{"compound": "Mn2FeAlO6", "space_group": "P1", "method": "r²SCAN+U", "zz component of the Fe electric-field-gradient tensor in its principal axis system [×10²¹ V/m²]": 3.06, "EFG asymmetry parameter η at the Fe site": 0.96, "zz component of the Al electric-field-gradient tensor in its principal axis system [×10²¹ V/m²]": 0.89, "EFG asymmetry parameter η at the Al site": 0.88, "magnitude of C_Q(Al) [MHz]": 3.16, "highest nuclear quadrupole resonance frequency of aluminum [MHz]": 0.853}
{"compound": "orthorhombic NaLi₂RuH₅", "space_group": "Immm", "method": "r2SCAN meta-GGA", "effective mass of electrons along the crystallographic a axis [m₀]": 0.19, "electron effective mass along [010] [m₀]": 4.9}
{"compound": "monoclinic K₂SnHfSe₄", "space_group": "P2/m", "system": "+3.38% shear deformation between [100] and [010]", "method": "SOGGA", "minimum optical phonon frequency ω_min at the Γ point (imaginary modes negative) [cm^-1]": 54.87}
{"compound": "VRh", "space_group": "Pm-3m", "method": "r2SCAN meta-GGA", "remark": "doubtful: the cell is unstable against strain in DFT", "elastic constant C11 [GPa]": 191.5, "elastic constant C12 [GPa]": 224.7, "elastic constant C44 [GPa]": 97.86}
{"compound": "orthorhombic Cd₃Zn₂Se₂Te₃", "space_group": "Imm2", "system": "ε_biax = +2% in the (010) plane, all other strains zero", "method": "PET-OMat-S (machine-learned potential)", "minimum optical phonon frequency ω_min at the Γ point (imaginary modes negative) [cm^-1]": 32.97}
{"compound": "YbRhGe", "space_group": "Pnma", "method": "r2SCAN meta-GGA", "zz component of the Rh electric-field-gradient tensor in its principal axis system [×10²¹ V/m²]": 3.28, "EFG asymmetry parameter η at the Rh site": 0.90, "zz component of the Ge electric-field-gradient tensor in its principal axis system [×10²¹ V/m²]": 4.56, "EFG asymmetry parameter η at the Ge site": 0.04, "magnitude of C_Q(Ge) [MHz]": 21.6, "highest nuclear quadrupole resonance frequency of germanium [MHz]": 3.60}
{"compound": "cubic V₂SiO₄", "space_group": "Fd3̄m", "system": "evaluated at temperature T = 600 K", "method": "r²SCAN+U", "third-order anharmonic force in classically sampled thermal configurations as a percent of the harmonic force": 21, "100 × τ_4ph⁻¹/τ_total⁻¹ for heat-carrying modes": 7, "coherence contribution to lattice thermal conductivity in percent": 4}
{"compound": "trigonal ordered ZnS₀.₅Se₀.₅", "space_group": "P3m1", "method": "DFT (PBEsol)", "V/N [Å^3/atom]": 21}
{"compound": "cubic RuPtZnAl", "space_group": "F4̄3m", "method": "r2SCAN meta-GGA", "density of states at the Fermi energy including spin-orbit interaction [per eV per atom]": 0.28, "SOC-corrected cohesive energy [eV atom⁻¹]": 4.74}
{"compound": "orthorhombic La₂TiO₅", "space_group": "Pnma", "system": "lanthanum monovacancy, Wyckoff position 4c at (0.14, 0.25, 0.56)", "method": "HSE06 hybrid DFT", "triple donor level (+3/+2) above E_v [eV]": 0.25, "triple donor level (+3/+2) below E_c [eV]": 4.88, "acceptor level (0/-1) above E_v [eV]": 1.38, "acceptor level (0/-1) below E_c [eV]": 3.74, "transition level (-1/-3) above E_v [eV]": 1.72, "transition level (-1/-3) below E_c [eV]": 3.40}
{"compound": "tetragonal FeVSbO₆", "space_group": "P4₂nm", "system": "evaluated at temperature T = 600 K", "method": "r²SCAN+U", "lattice thermal conductivity along the a axis [W/(m K)]": 6.3, "κ_lat (b axis) [W/(m K)]": 6.3, "lattice thermal conductivity along the c axis [W/(m K)]": 7.2}
{"compound": "monoclinic Ag₂InSe₂S", "space_group": "Cc", "method": "r²SCAN+rVV10", "Ag 4d projected DOS at the Fermi level (states/eV per Ag atom)": 0.41, "In 5s projected DOS at the Fermi level (states/eV per In atom)": 0.009, "In 5p projected DOS at the Fermi level (states/eV per In atom)": 0.040, "Se 4p projected DOS at the Fermi level (states/eV per Se atom)": 0.72, "S 3p projected DOS at the Fermi level (states/eV per S atom)": 0.78}